First-principles data

Cu5O2(AsO4)2 (space group P-1), temperature: 300 by Boltzmann equation in r2SCAN+U (remark: without scattering by spins) → mean phonon thermal conductivity κ$_{ph}$ at 300 K calculated using r2SCAN with a Hubbard U correction 2.45 W m-1 K-1, κ$_{lat}$ along the lowest-conductivity axis (T = 300 K, BTE, r²SCAN+U) 1.59 W m-1 K-1, ratio of κ$_{ph}$ along the most conductive direction to that along the least conductive (300 K, Boltzmann equation, r²SCAN+U) 2.31